First-principles data

Formula & Space group & System & Theory & Remark & Result \\
\hline
Y2InP & R-3m & - & r2SCAN+rVV10 & - & absorption of a small sphere in water (400 to 700 nm) 17 μm²/μm³; absorption of a small sphere in water (700 to 1350 nm) 8.5 μm²/μm³ \\
WMn3B4 & Pm & - & r²SCAN & - & bulk modulus 255 GPa \\
RbInI$_4$O$_{12}$ & #5 & biaxially strained by +1% in the (001) plane & PBEsol & - & theoretical smallest direct gap 3.104 eV \\
CuV2Se2S2 & F-43m & - & r2SCAN + spin-orbit coupling & - & orbital moments (spins along a, V) -0.009 μB \\
Rb$_2$UIBr$_5$ & #8 & - & r2SCAN+U & - & hole mass (at 8° from a) 4.8 m_e; hole mass (along b) 7.6 m_e; hole mass (at 8° from the normal to the ab plane) 9.1 m_e \\
BaSc$_2$As$_2$ & #139 & - & r2SCAN+rVV10 & - & states at the Fermi level per eV per atom of its element (Ba 5d) 0.25; states at the Fermi level per eV per atom of its element (Sc 3d) 0.69; states at the Fermi level per eV per atom of its element (As 4s) 0.004; states at the Fermi level per eV per atom of its element (As 4p) 0.053 \\
ScUS3 & Cmcm & - & HSE06 & - & theoretical band gap 0.16 eV \\
amorphous Mg50Al40Si10 oxide & - & - & r2SCAN+rVV10 & a learned potential made the glass & electronic dielectric constant 2.76; static dielectric constant 9.26 \\